Formula & Space group & System & Method & Remark & Result \\
\hline
BaMgCu & P4/nmm & -2% biaxial strain in the (001) plane & PBEsol & doubtful & total energy per atom referenced to zero strain 1.154 meV/atom \\
Sn3Si7 & I-4m2 & +1.5% uniaxial strain along [110] & SevenNet-l3i5 (machine-learned potential) & - & total energy per atom referenced to zero strain 1.153 meV/atom; σ (uniaxial, tension positive) 1.016 GPa \\